When rubidium cadmium fluoride [No. 167] is calculated with r2SCAN, the field gradient Vzz (Rb) is 0.75 ×10²¹ V/m², the field gradient's asymmetry (Rb) is 0.00, the quadrupole coupling size (Rb) is 2.41 MHz, the highest NQR line (Rb) is 1.20 MHz, the field gradient Vzz (Cd) is 0.54 ×10²¹ V/m² and the field gradient's asymmetry (Cd) is 0.00.

When YbIn2 [No. 194] is calculated with r2SCAN, the field gradient Vzz (In) is 3.95 ×10²¹ V/m², the field gradient's asymmetry (In) is 0.00, the quadrupole coupling size (In) is 73.8 MHz and the highest NQR line (In) is 12.3 MHz.

When NbReSi [P-62m] is calculated with r2SCAN, the field gradient Vzz (Nb) is 7.48 ×10²¹ V/m², the field gradient's asymmetry (Nb) is 0.05, the quadrupole coupling size (Nb) is 57.8 MHz, the highest NQR line (Nb) is 9.64 MHz, the field gradient Vzz (Re) is 16.9 ×10²¹ V/m² and the field gradient's asymmetry (Re) is 0.07.

We ran r2SCAN on La4RhPtAu2 [No. 10] and found that its field gradient Vzz (Rh) is -2.30 ×10²¹ V/m² and its field gradient's asymmetry (Rh) is 0.16.